{"compound": "Hg3GeO4", "space_group": "P1, No. 1", "method": "r²SCAN + SOC", "valence spin splitting [meV]": 35, "conduction spin splitting [meV]": 5, "conduction spin splitting coefficient α [eV Å]": 0.18}
{"compound": "YTiNbO6", "space_group": "P-31c, No. 163", "method": "r²SCAN + SOC", "valence spin splitting [meV]": 0.00, "valence spin splitting coefficient α [eV Å]": 0.00, "conduction spin splitting [meV]": 0.00, "conduction spin splitting coefficient α [eV Å]": 0.00}